DFT results

crystal & symmetry & system & method & hole effective mass m$_{h}$* harmonically averaged over directions [mₑ] \\
\hline
TiZrO4 & R-3m & at 5 GPa & DFT (PBEsol) & 0.716 \\